Computed values

[HSE06+BSE] double perovskite strontium aluminum tantalate (space group Fm3̄m, #225), at 5 GPa: binding energy of the lowest direct exciton = 0.706 eV, refractive index at 589 nm with excitons = 2.121
[HSE06+BSE] monoclinic sodium lanthanum tantalum oxide NaLa₂TaO₆ (space group P2₁/c, #14) (remark: doubtful): binding energy of the lowest direct exciton = 0.974 eV, energy of the lowest bright exciton = 5.097 eV, refractive index at 589 nm with excitons = 2.122
[HSE06+BSE] tetragonal CsHBr₂ (space group I4/mcm, #140), +2.25% shear strain between [110] and [001]: binding energy of the lowest direct exciton = 0.842 eV, refractive index at 589 nm with excitons = 1.853
[G0W0+BSE] triclinic Rb₂SeSO₅ (space group P1, #1): binding energy of the lowest direct exciton = 2.503 eV, energy of the lowest bright exciton = 4.923 eV, refractive index at 589 nm with excitons = 1.576
[HSE06+BSE] tetragonal lithium oxide (Li₂O) (space group P4₂/mnm, #136): binding energy of the lowest direct exciton = 0.688 eV, energy of the lowest bright exciton = 4.507 eV, refractive index at 589 nm with excitons = 1.872; vs measured: Li2O (cubic, Fm-3m): refractive index = 1.644 (at 589 nm, 298 K)
[HSE06+BSE] CsO2Cl (space group Cmcm), +3% biaxial strain in the (100) plane: binding energy of the lowest direct exciton = 3.355 eV
[HSE06+BSE] tetragonal AlNaSiO₄ (space group I4̄, #82), I-4 order with 33% unlike pairs: binding energy of the lowest direct exciton = 0.921 eV, refractive index at 589 nm with excitons = 1.598; vs measured: AlNaSiO4 (nephelite, P63): refractive index = 1.537 (at 589 nm, single value)
[HSE06+BSE] trigonal cesium yttrium mercury fluoride CsYHgF₆ (space group P312, #149), +1% uniaxial strain along [0001]: binding energy of the lowest direct exciton = 2.294 eV, energy of the lowest bright exciton = 3.819 eV, refractive index at 589 nm with excitons = 1.544